DFT results

* AuAgNi2 (space group P2/m, No. 10): PBEsol+DMFT electronic specific heat coefficient 45.88 mJ/(mol K²)
* Bi3CuZr5 (space group P6_3/mcm, No. 193): PBEsol+DMFT at 600 K with a fixed double counting proportion of states on the magnetic ions at the poorer edge of the DMFT band gap, defined as 0 if the gap is absent or set by a broad band 0.00 %, electronic heat capacity coefficient by DMFT 12.06 mJ/(mol K²)
* Al3MoTi2Sc2 (space group I-4m2, No. 119): PBEsol+DMFT electronic specific heat coefficient 16.784 mJ/(mol K²)
* CuYOTe (space group P4/nmm, No. 129): r2SCAN heat capacity at constant volume (50 K) 34.4 J/(mol K), heat capacity at constant volume (100 K) 60.4 J/(mol K), heat capacity at constant volume (200 K) 82.0 J/(mol K), heat capacity at constant volume (298 K) 90.4 J/(mol K), heat capacity at constant volume (600 K) 97.2 J/(mol K), heat capacity at constant volume (1000 K) 98.8 J/(mol K)
* Zn2FeU (space group P2_1/m, No. 11): r²SCAN, harmonic, at constant volume Cv (r2SCAN, harmonic, T = 298 K) 94.4 J/(mol K)
* FeSi (space group Pm-3m), at 6 GPa: r2SCAN average linear thermal expansion coefficient at 300 K 7.388 ×10⁻⁶ K⁻¹, mean Gruneisen parameter ⟨γ⟩ (300 K) 1.938, Cp at 300 K 41.38 J/(mol K), absolute entropy at 298.15 K 35.08 J/(mol K) [measured: FeSi (P213) at ambient pressure: linear thermal expansion coefficient = 13 10⁻⁶/K (298 K), heat capacity = 11.4 cal/(mol K) (298 K), standard entropy = 11 cal/(mol K) (298 K)]
* MoCuF6 (space group P-1, No. 2): r²SCAN+U vibrational entropy S_vib at T = 50 K 17.6 J/(mol K), vibrational entropy S_vib at T = 100 K 57.6 J/(mol K), vibrational entropy S_vib at T = 200 K 136.0 J/(mol K), vibrational entropy S_vib at T = 298 K 197.6 J/(mol K), vibrational entropy S_vib at T = 600 K 323.2 J/(mol K), vibrational entropy S_vib at T = 1000 K 422.4 J/(mol K)
* non-crystalline Ni-B (26 at.% B, balance Ni): r2SCAN (remark: a learned potential made the glass) vibrational contribution to the entropy at 300 K 2.92 k_B per atom, zero-point energy (ZPE) 51.3 meV/atom
* Ag3Sn with Au on 4 of 18 Ag sites and Ga on 1 of 6 Sn sites: r2SCAN (V_compound − V_elements)/V_elements -5.18 %, enthalpy of formation from the elements -0.0396 eV/atom, energy relative to the lowest-energy decomposition products 0.038 eV/atom
* In5ZnS8 (space group F-43m, No. 216): r2SCAN hull distance 44 meV/atom, energy of cohesion 3.40 eV per atom, N(EF) 0.20 per eV per atom, bare Sommerfeld coefficient 6.7 mJ/(mol K²), density 4.68 g/cm3
* Ti3Hf2GeO12 (space group P-1, No. 2): r²SCAN, harmonic, at constant volume Cv (r2SCAN, harmonic, T = 298 K) 328 J/(mol K)
* IrW (space group P4/mmm, No. 123): r2SCAN hull distance 6 meV/atom, energy of cohesion 7.84 eV per atom, N(EF) 0.40 per eV per atom, bare Sommerfeld coefficient 1.88 mJ/(mol K²), density 20.98 g/cm3, ΔHf (incl. SOC) -0.286 eV per atom
* NbWO4 (space group P-421m): PBEsol+DMFT electronic specific heat coefficient 6.762 mJ/(mol K²)
* MoTa2(110) (space group I4/mmm, No. 139), 4.5 Å thin film: PBEsol+DMFT electronic specific heat coefficient 8.889 mJ/(mol K²)
* PtMoHf2 (space group P4/mmm, No. 123): PBEsol+DMFT electronic specific heat coefficient 6.756 mJ/(mol K²)
* CuSnO5As (space group C2/c, No. 15): r2SCAN hull distance 92 meV/atom, energy of cohesion 4.32 eV per atom, N(EF) 0.11 per eV per atom, bare Sommerfeld coefficient 2.00 mJ/(mol K²), density 5.30 g/cm3, ΔHf (incl. SOC) -1.290 eV per atom